Calculated properties

1. BaPtGa(110) (P2_13, no. 198): r²SCAN surface formation energy 0.68 J/m²
2. HgGeSe(110) (P2_1/m, no. 11): r²SCAN+rVV10 surface formation energy 0.36 J/m²
3. Rb2Pt(CN)4 (rubidium tetracyanoplatinate(II)) (P2_1/c, no. 14), (10-4) facet: r²SCAN+rVV10 surface formation energy 0.20 J/m²
4. NbRhPt4(010) (Cmmm, no. 65), terminated by 2 Pt, with NbRh beneath: r²SCAN surface formation energy 1.66 J/m²
5. Li2CaSiSe4(110) (I-42m, no. 121): r²SCAN+rVV10 surface formation energy 0.51 J/m²
6. BePtBr6(021) (Cm, no. 8): r²SCAN surface formation energy 0.16 J/m²
7. NaTa3N5(110) (Cmcm, no. 63): r²SCAN surface formation energy 1.18 J/m²
8. Sr2CaTi3Pd6Sb6(10-14) (P3m1, no. 156): r²SCAN surface formation energy 0.91 J/m²
9. Sc3C(11-20) (R-3m, no. 166), 8.2 Å thick: HISS (remark: doubtful: it includes the strain energy of another functional's geometry) surface formation energy 1.64 J/m²
10. RuNi2Al3(101) (P4/mmm, no. 123), 8.4 Å thick: HSE06 (remark: doubtful: it includes the strain energy of another functional's geometry) surface formation energy 2.63 J/m²
11. Co3Ta2Te10 (C2/m), (201) surface, no spin: r²SCAN+rVV10 surface formation energy 0.31 J/m²
12. CdSiSb2(101) (I-42d, no. 122): r²SCAN+rVV10 surface formation energy 0.65 J/m²
13. TaFeRu2(110) (Fm-3m, no. 225), TaFeRu2-terminated, with TaFeRu2 beneath: r²SCAN surface formation energy 2.80 J/m²
14. Mo2O3 (R-3c), (10-14) surface: r²SCAN surface formation energy 2.28 J/m²
15. B2 zirconium cobalt(100), terminated by half a plane of Zr, with Co beneath: r²SCAN surface formation energy 2.74 J/m²
16. Na7Li (P4/mmm), (113) surface: r²SCAN surface formation energy 0.26 J/m²
17. Cu2CdGeTeSe3(001) (Cm, no. 8): r²SCAN+rVV10 (remark: may be polar) surface formation energy 0.86 J/m²
18. SeO2 (selenium(IV) oxide) (P4_12_12, no. 92), (201) facet: r²SCAN+rVV10 (remark: perhaps lowered by a distortion) surface formation energy 0.28 J/m²
19. ordered Co3Ge0.5Si0.5(001) (P4/mmm, no. 123): r²SCAN surface formation energy 2.17 J/m²
20. Ca4V2O9(100) (P2_1/c, no. 14), terminated at a different atomic plane: r²SCAN+U (remark: perhaps lowered by a distortion) surface formation energy 0.54 J/m²
21. Li4SrBi2 (R-3m), (11-20) surface, 11.9 Å film: HSE12+SOC (remark: doubtful: it includes the strain energy of another functional's geometry) surface formation energy 0.61 J/m²
22. SrLa4Se5 (I4/mmm), (100) surface, 8.5 Å film: PET-OMAD-S (machine-learned potential) surface formation energy 0.71 J/m²
23. CuAl2-type Ta2Ni(100) (I4/mcm, no. 140), 12.3 Å thick: HSE06 (remark: doubtful: it includes the strain energy of another functional's geometry) surface formation energy 2.98 J/m²
24. ZrSn4O10(112) (P-1, no. 2): r²SCAN surface formation energy 1.21 J/m²